{"compound": "Co2MnGe(100) [Fm-3m] on top of AlGaAs2(001) [P-4m2] [zincblende (100)], lattice match 3", "method": "r2SCAN+rVV10", "minimum atom–atom distance between film and substrate [Å]": 2.33, "interface dipole (ID) [eV]": -0.468}
{"compound": "BaLa5S8", "space_group": "I-4", "method": "r2SCAN meta-GGA", "average interband ε₂ between 800 and 2500 nm": 2.0}
{"compound": "Bi2Sc2Ca2P", "space_group": "I4/mmm, tetragonal", "method": "r2SCAN+rVV10", "L* (CIELAB colour)": 68, "redness (a*)": 2, "b* coordinate in CIELAB colour space": -7, "CIELAB chroma C*": 8}
{"compound": "TiBaSe3", "space_group": "P63/mmc, hexagonal", "method": "r2SCAN with spin–orbit coupling", "remark": "The undoped crystal's own electrons and holes change the coefficient by 10 μV/K or more up to 10²¹ per cm³ at 300 K, up to 10²¹ at 600 K and up to 10²¹ at 900 K, and the second set's often at heavier doping and lower temperature too. Those values, of which some even have their sign reversed, hang on the overlap, and on giving electrons and holes the same relaxation time. r2SCAN can close a real gap. HSE06 gives these bands no gap", "thermopower S (undoped, a direction, 300 K) [μV/K]": 44, "thermopower S (undoped, a direction, 600 K) [μV/K]": 98, "thermopower S (undoped, a direction, 900 K) [μV/K]": 134, "intrinsic Seebeck coefficient along the c axis at 300 K [μV/K]": -68, "intrinsic Seebeck coefficient along the c axis at 600 K [μV/K]": -75, "intrinsic Seebeck coefficient along the c axis at 900 K [μV/K]": -56}
{"compound": "Pd4TiZr2As4", "space_group": "Pm, monoclinic", "system": "electron transport", "method": "r2SCAN with spin–orbit coupling", "remark": "The undoped crystal's own electrons and holes change the coefficient by 10 μV/K or more up to 10²¹ per cm³ at 300 K, up to 10²¹ at 600 K and up to 10²¹ at 900 K, and the second set's often at heavier doping and lower temperature too. Those values, of which some even have their sign reversed, hang on the overlap, and on giving electrons and holes the same relaxation time. r2SCAN can close a real gap. HSE06 gives these bands no gap", "Seebeck coefficient α for a doping density of 1e+18/cm³ at 600 K [μV/K]": 1, "Seebeck coefficient α for a doping density of 1e+19/cm³ at 600 K [μV/K]": 1, "Seebeck coefficient α for a doping density of 1e+20/cm³ at 600 K [μV/K]": -3, "Seebeck coefficient α for a doping density of 1e+21/cm³ at 600 K [μV/K]": -26}
{"compound": "CuCsO", "space_group": "Cmcm, orthorhombic", "method": "the study of doping limits (r2SCAN, against HSE06's band edges)", "upper limit of the Fermi level under n-type doping, measured down from the CBM [eV]": 0.17, "EF − EV at the p-type doping limit [eV]": -0.85}
{"compound": "Sn2MnF6", "space_group": "C2/c, monoclinic", "method": "r2SCAN+U+rVV10", "enthalpy of formation [eV atom⁻¹]": -2.54}
{"compound": "Ga4AlAs5", "space_group": "Imm2", "method": "PET-OMat-S (machine-learned potential)", "enthalpy of formation [eV atom⁻¹]": -0.36}